With HSE with spin-orbit coupling, exact exchange interpolated by composition, we obtain for +1.2%-strained InAs a height of the lowest side valley (X or L) of 1.20 eV.